Simulation summary

Within PBEsol, Sc5Nb2O12 (C2/m) is found to have a lowest zone-centre optic mode frequency (negative when imaginary) of 95.17 cm⁻¹.
Pb3Ge2Se2Te3 (Imm2) was studied in PBEsol, where its lowest zone-centre optic mode frequency (negative when imaginary) equals -103.2 cm⁻¹.
BiGaO3 (Pcca) (-2.4% uniaxial strain along [001]) was studied in r2SCAN, where its lowest zone-centre optic mode frequency (negative when imaginary) equals 31.57 cm⁻¹, its one-third of the trace of the high-frequency dielectric tensor equals 4.819 and its mean long-wavelength refractive index equals 2.195.
Within HSE06+D3(BJ), C2H2N6O4 (P21/c) (P = 2 GPa) is found to have a lowest zone-centre optic mode frequency (negative when imaginary) of 44.68 cm⁻¹.
Within PBEsol, NaCl-type InSe (ε_biax = +0.75% in the (001) plane) is found to have a lowest zone-centre optic mode frequency (negative when imaginary) of 90.91 cm⁻¹.
Ti2Pt2Ni2InAl (P-4m2) was studied in PBEsol, where its lowest zone-centre optic mode frequency (negative when imaginary) equals 62.12 cm⁻¹.
Within PET-OMat-S (machine-learned potential), AlCo3Pt2 (P2/m) is found to have a lowest zone-centre optic mode frequency (negative when imaginary) of 70.94 cm⁻¹.
MoPd4 (R-3m) was studied in HSE06, where its lowest zone-centre optic mode frequency (negative when imaginary) equals 52.91 cm⁻¹.